Simulation summary

formula	space group	theory	mean Bader basin volume (Ba) [Å³]	mean Bader basin volume (Zr) [Å³]	mean Bader basin volume (V) [Å³]	mean Bader basin volume (O) [Å³]
monoclinic Ba3Zr2VO9	C2/m, No. 12	r²SCAN+U	21.6	9.9	7.0	13.1